Compound & Symmetry & Method & Result \\
\hline
As1 Ga1 Ge2 & Pmm2, #25 & r2SCAN & unit cell volume (20 atoms) 456.6 Å³ \\
In2 O4 Sr1 & R-3m, #166 & rev-vdW-DF2 & cell volume V (hexagonal axes, Z = 3) 338.8 Å³ \\
TiRhP & P-62m & PBEsol & unit cell volume (9 atoms) 121.4 Å³; volume per atom 13.48 Å³ \\
PuCl3 & P63/m & r2SCAN & conventional cell volume (Z = 2) 202.6 Å³; volume per atom 25.32 Å³ \\
La5AgS8 & I-4 & r2SCANh & unit cell volume (28 atoms) 665.3 Å³; volume per atom 23.76 Å³ \\
Mo1 Si1 & P4/nmm, #129 & PBEsol & conventional cell volume 55.08 Å³; number of atoms in the cell 4 \\
Ir1 O3 & Im-3, #204 & r2SCAN & volume of the unit cell 784.8 Å³; number of atoms in the cell 48; volume per atom 16.35 Å³ \\
Au1 S1 Tl1 & C2/m, #12 & r2SCAN & unit-cell volume 668.4 Å³; number of formula units Z 8 \\
B1 Co1 Mg1 Pt2 & P4/mmm, #123 & LDA & volume of the unit cell 63.94 Å³; number of formula units Z 1 \\
Br1 Cs1 F1 & I4/mmm, #139 & LDA & conventional cell volume (Z = 4) 333.0 Å³ \\
Si2 Ta2 V1 & P4/mbm, #127 & PBEsol & volume of the unit cell (Z = 2) 146.5 Å³ \\
Au2 Cu1 Sn3 & R-3c, #167 & SevenNet-0 (machine-learned potential) & unit cell volume (hexagonal axes) 804.7 Å³; number of atoms in the cell 36 \\
Hf4 O1 S1 & P63/mmc, #194 & r2SCAN & unit cell volume 207.4 Å³; number of formula units Z 2 \\
Cr1 Nb4 Si3 & I4/mcm, #140 & PBEsol & cell volume (Z = 4) 473.3 Å³; volume per atom 14.79 Å³ \\
Ge3 Ir4 V1 & I4/mmm, #139 & SCAN & volume of the unit cell 221.6 Å³; number of atoms in the cell 16; volume per atom 13.85 Å³ \\
AlB5N3P3 & Amm2 & r2SCAN+rVV10 & volume of the unit cell (Z = 2) 298.8 Å³; volume per atom 12.45 Å³ \\